First-principles data

InAlSnF6 (Cm) by DFT-r2SCAN => RI for light linearly polarised in the direction θ = 12° (from z), φ = 180° (from x) 1.724, refractive index for light polarized along the b axis 1.743, RI for light linearly polarised in the direction θ = 78° (from z), φ = 0° (from x) 1.797